First-principles data

With r²SCAN with HSE06 band edges, we obtain for the point defect O$_{\mathrm{i}}$ in thortveitite-type In$_{2}$Si$_{2}$O$_{7}$ (at the allowed chemical potentials that minimize its formation energy) a formation energy with Fermi level at valence band top (charge +1) of 1.70 eV, a formation energy with Fermi level at valence band top (charge 0) of 3.25 eV, a formation energy with Fermi level at valence band top (charge -1) of 6.22 eV and a formation energy with Fermi level at valence band top (charge -2) of 8.81 eV.
With PET-MAD-S 1.6 (machine-learned potential), we obtain for RhCdTlF$_{6}$ (No. 149) a bulk modulus of 35 GPa.